DFT results

We ran r2SCAN with spin–orbit coupling on positive charge carriers (holes) in Li₂Cs₂GeO₄ (P-1, no. 2) (remark: The holes are so heavy that they may hop rather than move in bands, which the calculation assumes) and found that its thermopower S with 1e+18 carriers/cm³ at 300 K is 707 μV/K, its thermopower S with 1e+19 carriers/cm³ at 300 K is 509 μV/K, its thermopower S with 1e+20 carriers/cm³ at 300 K is 312 μV/K and its thermopower S with 1e+21 carriers/cm³ at 300 K is 126 μV/K.

When the (001) face of Cu₂CeGe₂ (I4/mmm, no. 139) (a half layer of Ce termination above Ge) is calculated with DFT (r2SCAN), the surface energy γ is 1.48 J/m2.

We ran DFT (r2SCAN) on PtAuGa4 (P4/mmm) and found that its average volume per atom is 18.1 Å³ per atom.

When YbCuBi (P63mc) is calculated with DFT (r2SCAN), the abs(CQ) for Bi is 33.2 MHz and the highest Bi NQR frequency is 5.53 MHz.

We ran DFT (r2SCAN) on AuNiTaTi (P4mm, no. 99) and found that its mean Bader effective charge QB of Ti is 1.29 e, its mean Bader effective charge QB of Ta is 0.37 e, its mean Bader effective charge QB of Ni is -0.55 e and its mean Bader effective charge QB of Au is -1.11 e.

We ran DFT (r2SCAN) on Ag3Zn4Al4 (P-1) and found that its ε1 at 633 nm is -28 and its absorptive part ε2 of the complex permittivity for 633 nm light is 18.

We ran r2SCAN with HSE06 band edges on interstitial S in antifluorite Na2S (Fm-3m) (in the growth that favours it most) (remark: further charges may be stable) and found that its E_form (EF at midgap) is 1.04 eV.

We ran DFT (r2SCAN) on MgTiPt4Zn2 (P4/mmm) and found that its 3d-projected local density of states at the Fermi level per eV per titanium atom is 0.92, its 5d-projected local density of states at the Fermi level per eV per platinum atom is 0.19 and its 3d-projected local density of states at the Fermi level per eV per zinc atom is 0.005.